Computed values

Compound; Symmetry; Theory; Result
NbMnBr4; P63mc, No. 186; r2SCAN+U+rVV10; "conventional cell volume (Z = 2) 342.8 Å³; volume per atom 28.57 Å³"
Zr5HfSe6; P-62m, No. 189; r2SCAN+D3(BJ); conventional cell volume (12 atoms) 267.3 Å³
SnBa2O2S2; I4/mmm, No. 139; r2SCAN+rVV10; conventional cell volume (Z = 2) 290.1 Å³
Zr3PdZn2; P4/mmm; r²SCAN; "conventional cell volume 110.5 Å³; number of formula units Z 1"
lithium trisulfide; Cmc21, No. 36; MACE-MPA-0 (machine-learned potential); conventional cell volume (Z = 4) 399.2 Å³
TiNbSi4; F222; PBEsol; "conventional cell volume 338.1 Å³; number of atoms in the cell 24"
PdRuSc2; P4/mmm, No. 123; MACE-MPA-0 (machine-learned potential); "conventional cell volume 68.95 Å³; number of atoms in the cell 4; volume per atom 17.24 Å³"
OsNiRb2O6; P-3m1, No. 164; r2SCAN+U; "conventional cell volume 159.8 Å³; number of atoms in the cell 10; volume per atom 15.98 Å³"
A-type lanthanum oxide; -; r²SCAN; "conventional cell volume 81.90 Å³; number of atoms in the cell 5"
Mg2Cu2O3; C2/m, No. 12; r²SCAN; "conventional cell volume 362.3 Å³; number of formula units Z 4"
CClN; R3m, No. 160; rVV10; "conventional cell volume (hexagonal axes) 172.0 Å³; number of formula units Z 3; volume per atom 19.11 Å³"
AuCu3Br4; I4/mmm, No. 139; PBE; "conventional cell volume (16 atoms) 339.8 Å³; volume per atom 21.24 Å³"